Simulation summary

1. ZrAg on SiGe(001): r2SCAN with HSE06 band edges (remark: this method failed its lab check) n-type SBH 0.49 eV, p-type SBH 0.54 eV
2. P4/mmm FePd(100) on P42/nmc HfO2(100): r2SCAN+rVV10 with HSE06 band edges (remark: this method failed a lab check: a barrier's change between two metals on one substrate) n-type SBH 1.72 eV, p-type SBH 4.59 eV
3. Hf₂Au/3C-SiC (100) interface: r2SCAN with HSE06 band edges (remark: this method failed its lab check) n-type SBH 0.33 eV, p-type SBH 1.89 eV
4. VZn₃/α-Ga₂O₃ (112̄0) interface: r2SCAN with HSE06 band edges (remark: this method failed its lab check) n-type SBH 0.74 eV, p-type SBH 3.89 eV
5. amorphous Nb2O5 on InGaAs2: r2SCAN with hybrid band edges (remark: a learned potential made the glass; this method failed its lab check) ΔE_c (barrier for electrons) 1.499 eV, ΔE_v (barrier for holes) 3.249 eV
6. VRh/Si (100) interface: r2SCAN with HSE06 band edges (remark: this method failed its lab check) n-type SBH 0.52 eV, p-type SBH 0.60 eV
7. LaTe/InP (110) interface: r2SCAN with HSE06 band edges (remark: this method failed its lab check) n-type SBH 0.13 eV, p-type SBH 1.20 eV
8. Mg-ended cubic perovskite-structured KMgF₃ (001) covered by Ga (010): r2SCAN+rVV10 with HSE06 band edges n-type SBH 5.08 eV
9. Zn (0001) (P6₃/mmc)/Na₂Te (111) (Fm3̄m) interface: r2SCAN+rVV10 with HSE06 band edges (remark: this method failed a lab check: a barrier's change between two metals on one substrate) n-type SBH 0.929 eV, p-type SBH 1.79 eV
10. Sc₅Si₃/Si (100) interface, with segregated Ba: r2SCAN with HSE06 band edges (remark: this method failed its lab check) n-type SBH 0.11 eV, p-type SBH 1.01 eV
11. PtPb₄/SiGe (110) interface: r2SCAN with HSE06 band edges (remark: this method failed its lab check) n-type SBH 0.78 eV, p-type SBH 0.25 eV
12. Pt2Si on Si(110), with segregated In: r2SCAN with HSE06 band edges (remark: this method failed its lab check) n-type SBH 0.70 eV, p-type SBH 0.41 eV
13. Rh (100) (Fm3̄m)/ZnTe (100) (F4̄3m) interface: r2SCAN+rVV10 with HSE06 band edges (remark: this method failed a lab check: a barrier's change between two metals on one substrate) n-type SBH 1.79 eV, p-type SBH 0.24 eV
14. Mo₂C/ZnSe (001) interface: r2SCAN with HSE06 band edges (remark: this method failed a lab check: a barrier's change between two contacts on one III–V crystal; this method failed a lab check: a barrier's change between two nitrides or other such compounds on Si or Ge) n-type SBH 1.42 eV, p-type SBH 0.87 eV
15. monolayer HfSe2 on VS2: r2SCAN+rVV10 with HSE06 band edges (remark: this method failed a lab check: a barrier's change between two contacts, against spectra) n-type SBH 0.767 eV, p-type SBH 0.369 eV
16. TaPd₂/Ge (100) interface: r2SCAN with HSE06 band edges (remark: this method failed its lab check) n-type SBH 0.61 eV, p-type SBH 0.04 eV